| formula | symmetry | method | remark | magnetic moment per formula unit [μB] |
|---|---|---|---|---|
| CrCs2CuSe4 | Fddd | r²SCAN+rVV10 | - | 1.00 |
| InGaSeS | R3m | r²SCAN+rVV10 | - | 0.00 |
| Ti3ZnC2 | P63/mmc | r2SCAN | - | 0.00 |
| CrSeS | P3m1 | LDA (VWN) | another spin order may be lower | 2.10 |